{"compound": "zinc-blende Si₀.₅Ge₀.₅", "space_group": "F-43m, cubic", "method": "DFT-PBE", "unit cell volume [Å³]": 176.8, "number of atoms in the cell": 8}